DFT results

formula	space group	case	method	300 K resistivity of 8-nm-wide square nanowires from r2SCAN, corrected for spin-orbit interaction where applicable [μΩ-cm]
Y₃Ga₂Ge₂	Immm, orthorhombic	spin-orbit: if heavy	r²SCAN	45.9